With HSE06 with r2SCAN's spin-orbit shift, we obtain for a PdSe₂/SnS heterobilayer a calculated E_g(bottom layer) of 2.13 eV and a calculated E_g(top layer) of 2.25 eV.
Calculations on a ZrSSe/BiBrTe heterobilayer with HSE06 with r2SCAN's spin-orbit shift yield a calculated E_g(bottom layer) of 1.41 eV and a calculated E_g(top layer) of 1.38 eV.
Calculations on a MoTe₂/PtO₂ heterobilayer with HSE06 with r2SCAN's spin-orbit shift yield a calculated E_g(bottom layer) of 3.429 eV and a calculated E_g(top layer) of 1.367 eV.
With HSE06 with r2SCAN's spin-orbit shift, we obtain for MgBr2 on PdS2 a calculated E_g(bottom layer) of 2.21 eV and a calculated E_g(top layer) of 5.90 eV.
Calculations on a Mo₀.₇₅W₀.₂₅Se₂/HfNI heterobilayer with HSE06 with r2SCAN's spin-orbit shift yield a calculated E_g(bottom layer) of 1.37 eV and a calculated E_g(top layer) of 1.78 eV.
With HSE06 with r2SCAN's spin-orbit shift, we obtain for a GaSe/WSi₂N₄ heterobilayer a calculated E_g(bottom layer) of 2.73 eV and a calculated E_g(top layer) of 2.98 eV.
With HSE06 with r2SCAN's spin-orbit shift, we obtain for a MoS₂/PtS₂ heterobilayer a calculated E_g(bottom layer) of 2.62 eV and a calculated E_g(top layer) of 2.07 eV.
Calculations on a PtSTe/PtSSe heterobilayer with HSE06 with r2SCAN's spin-orbit shift yield a calculated E_g(bottom layer) of 2.11 eV and a calculated E_g(top layer) of 1.23 eV.
Calculations on a MoTeS/WSeTe heterobilayer with HSE06 with r2SCAN's spin-orbit shift (remark: unreliable, as it has next to no gap) yield a calculated E_g(bottom layer) of 1.493 eV and a calculated E_g(top layer) of 1.490 eV.
With HSE06 with r2SCAN's spin-orbit shift, we obtain for a PtSeTe/SnS₂ heterobilayer (remark: unreliable, as it has next to no gap) a calculated E_g(bottom layer) of 2.457 eV and a calculated E_g(top layer) of 1.131 eV.
With HSE06 with r2SCAN's spin-orbit shift, we obtain for a PtSe₂/PdSe₂ heterobilayer a calculated E_g(bottom layer) of 2.25 eV and a calculated E_g(top layer) of 1.74 eV.
Calculations on a SnS/CdI₂ heterobilayer with HSE06 with r2SCAN's spin-orbit shift yield a calculated E_g(bottom layer) of 3.116 eV and a calculated E_g(top layer) of 2.126 eV.
Calculations on a WS₂/WSTe heterobilayer with HSE06 with r2SCAN's spin-orbit shift yield a calculated E_g(bottom layer) of 1.65 eV and a calculated E_g(top layer) of 2.04 eV.
With HSE06 with r2SCAN's spin-orbit shift, we obtain for a MgPSe₃/HfS₂ heterobilayer a calculated E_g(bottom layer) of 2.01 eV and a calculated E_g(top layer) of 3.04 eV.
With HSE06 with r2SCAN's spin-orbit shift, we obtain for a BiITe/Mo₀.₇₅W₀.₂₅Te₂ heterobilayer a calculated E_g(bottom layer) of 1.33 eV and a calculated E_g(top layer) of 1.17 eV.
With HSE06 with r2SCAN's spin-orbit shift, we obtain for a GaSe/antimonene heterobilayer a calculated E_g(bottom layer) of 1.466 eV and a calculated E_g(top layer) of 2.983 eV.
With HSE06 with r2SCAN's spin-orbit shift, we obtain for a HgI₂/PtSTe heterobilayer a calculated E_g(bottom layer) of 1.23 eV and a calculated E_g(top layer) of 2.56 eV.